First-principles data

With r2SCAN+rVV10, we obtain for TeS₂O₈ [No. 12] a stiffness matrix element C44 of 17.4 GPa, a stiffness matrix element C55 of 28.8 GPa, a stiffness matrix element C66 of 3.2 GPa, a stiffness matrix element C15 of -16.6 GPa, a stiffness matrix element C25 of -7.1 GPa and a stiffness matrix element C35 of -2.1 GPa.

With r2SCAN+rVV10 with HSE06 band edges, we obtain for LiAlSi(110) on a GaAs(110) substrate a valence band offset (LiAlSi relative to GaAs) of 0.709 eV and a conduction band offset (LiAlSi relative to GaAs) of -0.133 eV.